Simulation summary

According to r2SCAN+rVV10, CsZnCl3 (space group Pnma) has a magnetic moment of 0.00 μB/atom.
At the r²SCAN level, Mn2CrO6 (space group C2/m) shows a magnetic moment of 0.00 μB/atom.
According to r²SCAN, Na2MgMnSe4 (space group P2_1/m) (remark: the magnetic order is undecided) has a magnetic moment of 0.39 μB/atom.
According to r2SCANh, Sr2ZnGe2OS6 (space group P-421m) has a magnetic moment of 0.00 μB/atom.
At the r2SCAN+rVV10 level, K2Ir3Te6 (space group R-3) shows a magnetic moment of 0.00 μB/atom.
At the r2SCAN+U level, wadsleyite-type Mn2GeO4 shows a magnetic moment of 0.00 μB/atom.
According to r²SCAN, Zr3Ta5V16 (space group P3m1) (remark: the magnetic order is undecided) has a magnetic moment of 0.01 μB/atom.
According to PBE, ZrReSi (space group P-62m) has a magnetic moment of 0.00 μB/atom.
At the PBEsol level, Al4Ge7Si2As3 (space group P-4m2) shows a magnetic moment of 0.00 μB/atom.
According to r²SCAN, Os3Al2 (space group I4/mmm) has a magnetic moment of 0.00 μB/atom.
According to PBEsol, ZrRuN (space group P4/nmm) has a magnetic moment of 0.14 μB/atom.
According to r2SCAN+U+rVV10, TlCrO3 (space group R3c) has a magnetic moment of 0.00 μB/atom.
At the r²SCAN level, ScW3B4 (space group Pmm2) shows a magnetic moment of 0.00 μB/atom.
According to optB88-vdW, ZrSiTe (space group P4/nmm) has a magnetic moment of 0.00 μB/atom.
At the r2SCAN+rVV10 level, LiTlMg2Te3 (space group P3m1) shows a magnetic moment of 0.00 μB/atom.
According to r2SCAN+rVV10, ZnIn2S4 (space group P2_1) has a magnetic moment of 0.00 μB/atom.